LDA gives PtAg (space group Pmmn) a unit cell volume (4 atoms) of 61.66 Å³.
HSE06 gives calcium lanthanum ruthenium germanide (CaLaRu4Ge4) (space group P4/mmm, no. 123) a unit cell volume of 183.4 Å³ and a number of formula units Z of 1.
PET-OMat-S+D3(BJ) (machine-learned potential) gives W2SeS3 (space group Cm) a unit cell volume of 218.3 Å³ and a number of formula units Z of 2.
PET-MAD-S 1.6 (machine-learned potential) gives tin silicide (Sn3Si) (space group Imm2, no. 44) a unit cell volume of 500.2 Å³ and a number of formula units Z of 4.
r2SCAN gives intermetallic Pd6CoNi2Sn3 (space group C2/m, no. 12) a unit cell volume (24 atoms) of 364.2 Å³.
MACE-MPA-0 (machine-learned potential) predicts that Na2Sc2TiSn3O12 (space group R3) has a unit cell volume (hexagonal axes, 60 atoms) of 730.0 Å³ and a volume per atom of 12.17 Å³.
r2SCAN gives NaCa2HgF8 (space group Pmmm) a unit cell volume of 162.5 Å³ and a number of atoms in the cell of 12.
PBE+U predicts that Gd2Ru2O7 (space group I41/amd) has a unit cell volume of 547.4 Å³ and a number of formula units Z of 4.